Calculated properties

According to r2SCAN, MnFeSi5 (manganese iron silicide) [#11] has a unit cell volume of 950.6 Å³ and a number of atoms in the cell of 70.

According to PBE, Lu3IrAl3Si2 [P-62m] has a unit cell volume of 165.9 Å³ and a number of formula units Z of 1.

At the HSEsol level, the V-Au compound VAu4 [#12] shows a unit cell volume of 166.2 Å³, a number of atoms in the cell of 10 and a volume per atom of 16.62 Å³.

According to r2SCAN, Sr2ZrAlO6 (strontium zirconium aluminum oxide) [#225] has a unit cell volume (40 atoms) of 499.6 Å³.

At the PBE level, KLi2FeO4 (potassium lithium iron oxide) [#121] shows a unit cell volume of 205.4 Å³, a number of formula units Z of 2 and a volume per atom of 12.84 Å³.

According to r2SCAN, InAlPAs [Pmm2] has a unit cell volume of 193.7 Å³ and a number of formula units Z of 2.

At the r²SCAN+rVV10 level, LuMnSi [Pnma] shows a unit cell volume (Z = 4) of 213.1 Å³ and a volume per atom of 17.76 Å³.

According to LAK, B1 Ba2 Br1 O3 [#150] has a unit cell volume of 175.8 Å³, a number of atoms in the cell of 7 and a volume per atom of 25.11 Å³.

At the PBE level, ordered Si0.5Ge0.25Sn0.25 [#8] shows a unit cell volume of 604.4 Å³, a number of atoms in the cell of 24 and a volume per atom of 25.18 Å³.

At the r2SCAN level, the Sr-Ga-Sn compound SrGaSn5 [#156] shows a unit cell volume (Z = 10) of 2267 Å³.

According to PBEsol, K2CdSnCl6 [R-3] has a unit cell volume (hexagonal axes, 30 atoms) of 864.8 Å³.

According to r2SCAN, Cl1 La1 Te1 [#129] has a unit cell volume of 173.0 Å³ and a number of formula units Z of 2.

At the PET-OMAD-S (machine-learned potential) level, As1 Ga4 N3 [#215] shows a unit cell volume (Z = 1) of 110.7 Å³ and a volume per atom of 13.84 Å³.

At the r2SCAN level, SrTi2SnO6 (strontium titanium tin oxide) [#123] shows a unit cell volume (10 atoms) of 120.2 Å³.

According to r2SCAN, strontium gallate [#82] has a unit cell volume (14 atoms) of 210.0 Å³ and a volume per atom of 15.00 Å³.

At the r2SCAN level, K2 Na3 O10 P3 [#15] shows a unit cell volume (Z = 4) of 1014 Å³.

According to r²SCAN+U, Rb2Ni2F9 (rubidium nickel fluoride) [#8] has a unit cell volume (26 atoms) of 394.4 Å³.

At the r2SCAN level, Fe3NiH [Pm-3m] shows a unit cell volume of 48.05 Å³, a number of atoms in the cell of 5 and a volume per atom of 9.610 Å³.

According to r2SCAN, Ru2NbGe [I4/mmm] has a unit cell volume of 117.4 Å³, a number of atoms in the cell of 8 and a volume per atom of 14.68 Å³.

According to vdW-DF2, the Ta-Rh compound Ta4Rh [#87] has a unit cell volume of 182.4 Å³ and a number of formula units Z of 2.

At the PET-MAD-S 1.6 (machine-learned potential) level, CaInO6I [P312] shows a unit cell volume of 123.5 Å³ and a number of atoms in the cell of 9.

According to r²SCAN+rVV10, Cl1 Co1 H1 O1 [#186] has a unit cell volume of 98.16 Å³ and a number of atoms in the cell of 8.

At the r2SCAN level, CaAu2AlS4 (calcium gold aluminum sulfide) [#121] shows a unit cell volume of 329.6 Å³ and a number of atoms in the cell of 16.

At the GFN1-xTB (tight binding) level, Ga2AlAs3 (gallium aluminum arsenide) [#44] shows a unit cell volume of 278.4 Å³ and a number of atoms in the cell of 12.

According to r2SCAN, Ca2Ru3O8 [C2/m] has a unit cell volume of 332.3 Å³, a number of formula units Z of 2 and a volume per atom of 12.78 Å³.

According to HSEsol, BaMg5Sb4 [R3m] has a unit cell volume (hexagonal axes, 30 atoms) of 913.2 Å³.

According to r²SCAN+rVV10, Cd1 H6 I2 P2 [#74] has a unit cell volume (Z = 4) of 862.4 Å³.

According to PET-MAD-S 1.6 (machine-learned potential), the Ta-Ru-Al compound TaRu2Al [#123] has a unit cell volume of 58.58 Å³, a number of formula units Z of 1 and a volume per atom of 14.64 Å³.

At the r²SCAN+rVV10 level, As1 Br1 K4 [#141] shows a unit cell volume of 955.7 Å³ and a number of atoms in the cell of 24.

At the r²SCAN+D3(BJ) level, HfSn3S8 [C2/m] shows a unit cell volume of 549.8 Å³ and a number of atoms in the cell of 24.

At the r2SCAN level, KNa2Nb2O2(PO4)3 [C2/c] shows a unit cell volume (88 atoms) of 1131 Å³.

According to r2SCAN, AgAlTi2O6 (silver aluminum titanium oxide) [#12] has a unit cell volume of 872.8 Å³, a number of atoms in the cell of 80 and a volume per atom of 10.91 Å³.